Calculated properties

We ran HSE06 on Cu3 Ga3 Hg2 Si4 Te16 [P-4] and found that its unit-cell volume (Z = 1) is 870.2 Å³ and its volume per atom is 31.08 Å³. We ran r2SCAN on Au2 Hf1 Zn1 [Fm-3m] and found that its unit-cell volume is 279.4 Å³, its number of formula units Z is 4 and its volume per atom is 17.46 Å³. We ran PET-OMAD-S (machine-learned potential) on Ba1 Cu2 Te2 [Pnma] and found that its unit-cell volume (20 atoms) is 499.4 Å³. We ran r2SCAN on P2 S1 Sc6 Se3 [C2/m] and found that its unit-cell volume is 466.1 Å³ and its number of formula units Z is 2. We ran PBEsol on Nb2FeIr [P4/mmm] and found that its unit-cell volume (4 atoms) is 59.31 Å³ and its volume per atom is 14.83 Å³. We ran SCC-DFTB (tight binding) on hexagonal diamond Si and found that its unit-cell volume is 81.47 Å³ and its number of atoms in the cell is 4. We ran r2SCAN on Cr5 Li1 Se8 [C2/m] and found that its unit-cell volume (Z = 2) is 561.7 Å³ and its volume per atom is 20.06 Å³. When Au1 Br6 Cs2 Cu1 [I4/mmm] is calculated with r2SCAN+rVV10, the unit-cell volume (20 atoms) is 628.2 Å³. When Li2BaCdP2 [P3m1] is calculated with r2SCAN, the unit-cell volume is 127.9 Å³ and the number of atoms in the cell is 6. When Os1 Ru1 Si2 [P4/mmm] is calculated with PET-OMAD-S (machine-learned potential), the unit-cell volume is 49.94 Å³ and the number of formula units Z is 1. We ran r2SCAN on orthorhombic BaGe$_2$ and found that its unit-cell volume (Z = 8) is 735.4 Å³. We ran r2SCAN on Bi1 Cd1 Cu1 [F-43m] and found that its unit-cell volume (12 atoms) is 270.9 Å³. When Cd1 Ge2 Se1 Te2 [P3m1] is calculated with LDA, the unit-cell volume is 146.8 Å³ and the number of atoms in the cell is 6. We ran PET-OMat-S (machine-learned potential) on As1 Ga2 In1 Sb2 [P3m1] and found that its unit-cell volume (6 atoms) is 180.9 Å³ and its volume per atom is 30.14 Å³. We ran r2SCAN on Ge3 Si1 Ti2 [Cm] and found that its unit-cell volume (12 atoms) is 185.8 Å³. We ran r2SCAN on Sr2PdInO6 [P21/c] and found that its unit-cell volume (Z = 2) is 262.0 Å³. When WRu3Al2 [P4/mmm] is calculated with r2SCAN+SOC, the unit-cell volume (Z = 1) is 82.90 Å³. We ran r2SCAN+rVV10 on Nd4 Se5 Te1 [I-4] and found that its unit-cell volume is 2177 Å³, its number of formula units Z is 8 and its volume per atom is 27.21 Å³. When Pt2NiZn [I4/mmm] is calculated with r2SCAN, the unit-cell volume (8 atoms) is 109.3 Å³. When Al9 Co2 Cu4 [P-3m1] is calculated with SevenNet-0 (machine-learned potential), the unit-cell volume is 215.4 Å³, the number of atoms in the cell is 15 and the volume per atom is 14.36 Å³. We ran r2SCAN on LiRh2Al [Fm-3m] and found that its unit-cell volume is 202.2 Å³ and its number of atoms in the cell is 16. We ran r2SCAN on Bi2 La5 O6 [I4/mmm] and found that its unit-cell volume is 594.4 Å³, its number of formula units Z is 2 and its volume per atom is 22.86 Å³. When Cl2 H5 N1 [Imm2] is calculated with HSE06+D3, the unit-cell volume is 222.9 Å³ and the number of atoms in the cell is 16. When C$_{14}$H$_{24}$Pb$_2$ [C2/m] is calculated with PET-OMAD-S+D3(BJ) (machine-learned potential), the unit-cell volume is 825.5 Å³ and the number of atoms in the cell is 80. When B2 CoGa is calculated with AM05, the unit-cell volume is 23.14 Å³ and the number of atoms in the cell is 2. We ran vdW-DF-cx on Na1 Sb2 Sn2 [R-3m] and found that its unit-cell volume (hexagonal axes) is 454.1 Å³ and its number of formula units Z is 3. When Cu4 O3 [I4$_1$/amd] is calculated with PBEsol, the unit-cell volume (Z = 4) is 328.2 Å³. We ran r2SCAN+rVV10 on Sn6 V6 Y1 [P6/mmm] and found that its unit-cell volume (Z = 1) is 237.1 Å³. We ran MACE-MPA-0 (machine-learned potential) on Ge1 O8 Si2 Zr1 [Pm] and found that its unit-cell volume (12 atoms) is 116.0 Å³. When Ga2Al4Sb3As3 [Cm] is calculated with PBEsol, the unit-cell volume (Z = 2) is 623.3 Å³. We ran r2SCAN+D3(BJ) on S2 Se2 Sn2 Te2 Ti1 [C2/m] and found that its unit-cell volume (Z = 2) is 478.2 Å³ and its volume per atom is 26.57 Å³. We ran HISS on Ba2 Ir1 N1 Zn1 [P4/mmm] and found that its unit-cell volume is 126.3 Å³ and its number of atoms in the cell is 5.